Computed values

Calculations on Ac2NTeI (space group No. 12) with r2SCAN+D3(BJ) yield a harmonic mean of the directional hole effective masses of 0.905 m₀. Calculations on Ti3B4 (space group Immm) (at 300 K) with r2SCAN yield a median MFP of heat-carrying phonons of 400 nm, a median speed of heat-carrying phonons of 6.5 km s⁻¹ and a median phonon scattering time for heat-carrying modes of 60 ps. With r2SCAN+rVV10, we obtain for ThRh2As (space group Cmcm) a V/N of 18.9 Å³/atom. Calculations on lead incorporated on the bismuth sublattice in Bi2PdZrO6 (space group No. 5) (Δμ at the growth limit of lowest defect ΔH_f) with r2SCAN with HSE06 band edges (remark: further charges may be stable) yield an E_f(q = -1, E_F = E_VBM) of 1.29 eV.